Computed values

[r²SCAN+rVV10] CeNCl in R-3m: energy per unit area required to peel a layer from the bulk = 14.2 meV Å⁻², per-atom exfoliation energy = 31 meV atom⁻¹, ionization potential (IP) of the isolated layer = 6.70 eV, χ (monolayer) = 5.48 eV
[vdW-DF-cx] TaSeI in C2/m, No. 12: energy per unit area required to peel a layer from the bulk = 21.7 meV Å⁻²
[r²SCAN+rVV10] Cm2SiBr2 in P-3m1, No. 164: energy per unit area required to peel a layer from the bulk = 13.4 meV Å⁻², per-atom exfoliation energy = 40 meV atom⁻¹, monolayer density of states at the Fermi level = 0.12 per eV per atom, band overlap energy of an isolated layer = 0.29 eV
[r²SCAN+U+rVV10] ScCrBr6 in P-31c: energy per unit area required to peel a layer from the bulk = 12.9 meV Å⁻²
[r²SCAN+U+rVV10] MnInBr2Cl in P2_1/m, No. 11: energy per unit area required to peel a layer from the bulk = 13.3 meV Å⁻², per-atom exfoliation energy = 56 meV atom⁻¹, ionization potential (IP) of the isolated layer = 6.32 eV, χ (monolayer) = 3.12 eV
[r²SCAN+D4] Ti2Nb4N3Cl6 in C2/m: energy per unit area required to peel a layer from the bulk = 13.3 meV Å⁻², non-dispersion part of the exfoliation energy = 2.9 meV Å⁻²
[r²SCAN+rVV10] P2TeS6 in R3: energy per unit area required to peel a layer from the bulk = 15.0 meV Å⁻², per-atom exfoliation energy = 55 meV atom⁻¹, ionization potential (IP) of the isolated layer = 6.40 eV
[r²SCAN+D4] Te6S3O20 in Pm, No. 6: energy per unit area required to peel a layer from the bulk = 34.6 meV Å⁻², non-dispersion part of the exfoliation energy = 21.3 meV Å⁻²
[r²SCAN+rVV10] C6H18CoHgN4Sb2Se5 in P-1, No. 2: energy per unit area required to peel a layer from the bulk = 19.4 meV Å⁻², per-atom exfoliation energy = 21 meV atom⁻¹, ionization potential (IP) of the isolated layer = 3.79 eV